DFT results

HSE06 gives Ag$_2$AlBO$_4$ (I$\bar{4}$) a cell volume of 174.3 Å³ and a number of atoms in the cell of 16.
r²SCAN+rVV10 gives Na$_2$AgPSe$_4$ (I$\bar{4}$) a cell volume of 399.2 Å³, a number of atoms in the cell of 16 and a volume per atom of 24.95 Å³.
SCAN predicts that LiTaO$_2$ (P6$_3$/mmc) has a cell volume (8 atoms) of 75.04 Å³ and a volume per atom of 9.380 Å³.
GFN1-xTB (tight binding) predicts that NaCl-type gallium monophosphide has a cell volume of 148.7 Å³ and a number of atoms in the cell of 8.
PBEsol gives NaAlHfPbO$_6$ (R3) a cell volume (hexagonal axes) of 356.9 Å³ and a number of formula units Z of 3.
r²SCAN+rVV10 predicts that PtB$_{26}$N$_{27}$ (P1) has a cell volume of 487.6 Å³ and a number of atoms in the cell of 54.
r²SCAN+rVV10 predicts that NaAgThS$_3$ (C2/m) has a cell volume (Z = 4) of 549.8 Å³.
GFN1-xTB (tight binding) gives ordered Si$_{0.5}$Sn$_{0.5}$ (P6$_3$mc) a cell volume of 109.9 Å³ and a number of atoms in the cell of 4.